GaAl4As3Sb2 [Cm], neutral As_{Al} (next to 2 As and 2 Sb), pure-element reservoirs, 30-atom supercell; r2SCAN; E_form 2.10 eV
ScNi2Si2 (scandium nickel silicide) [I4/mmm], neutral Ni_{Si}, pure-element reservoirs, 25-atom supercell; PBE; E_form 1.46 eV
Pt2Y intermetallic [Fd-3m], neutral N_{i}, 24-atom supercell, Y-rich conditions; PBE (remark: doubtful: it includes the strain energy of another functional's geometry); E_form 1.82 eV
cinnabar-type HgTe, neutral F_{i}, +2.25% biaxial (0001) strain, 24-atom supercell, Te-rich conditions; SevenNet-l3i5 (machine-learned potential); E_form -1.99 eV